First-principles data

Within r2SCAN+rVV10, In₃TaS₄ [I4̄3m] is found to have a total magnetic moment of 0.00 μB per formula unit.

tetragonal lead tungstate was studied in r2SCAN+rVV10, where its net moment per formula unit equals 0.00 μB.

Within rev-vdW-DF2, CuP₂MoSe₆ [C2] (remark: another spin order may be lower) is found to have a total magnetic moment per formula unit of 2.92 μB.

EuYN₂ [P4/nmm] was studied in DFT-r2SCAN, where its total magnetic moment equals 6.0 μB per formula unit.

Within MVS, Y₂Mn₂CoNiGe₄ [C222] (remark: another spin order may be lower) is found to have a total spin moment of 8.86 μB per formula unit.

NaLi₂Ti₄Ga₅ [P4/nmm] was studied in r2SCAN+rVV10, where its net magnetic moment per formula unit equals 0.00 μB.

Within r2SCAN+rVV10, Zn2GeSe4 [I-4] is found to have a magnetic moment of 0.00 μB per formula unit.

Within DFT (LDA), Zr₃CrSe₈ [P3̄m1] (remark: another spin order may be lower) is found to have a total spin moment of 2.41 μB per formula unit.

Within TPSS, AuCo5Sn6 [P-3m1] (remark: another spin order may be lower) is found to have a total magnetic moment of 3.58 μB per formula unit.

Within DFT-r2SCAN, Li2RuBr6 [R-3] (remark: another spin order may be lower) is found to have a magnetic moment of 2.00 μB per formula unit.

VAu₃ [P6₃/mmc] was studied in MN15-L, where its magnetic moment equals 0.00 μB/formula unit.

Ba₄HfTi₃O₁₂ [R3̄m] was studied in r2SCANh, where its total magnetic moment equals 0.00 μB/formula unit.

La₄Er₂O₉ [C2/m] was studied in HSEsol (remark: 4f moments left out), where its net magnetic moment equals 0.00 μB per formula unit.

Within r2SCAN+rVV10, BiPtO₄ [C2] is found to have a total spin moment of 0.00 μB per formula unit.

L12-ordered PdFe₃ was studied in DFT-PBEsol, where its net magnetic moment equals 8.36 μB per formula unit.

Within DFT-r2SCAN, Zr₂MoBN₂ [Cmcm] is found to have a net magnetic moment per formula unit of 0.00 μB.